First-principles data

Task: estimate the r2SCAN meta-GGA result for Mo4AgB4Sb in C2221, No. 20.
Answer: magnetic moment per atom 0.00 μB per atom

Task: estimate the r2SCAN meta-GGA result for ZrNiPt in Pnma, No. 62.
Answer: magnetic moment per atom 0.00 μB per atom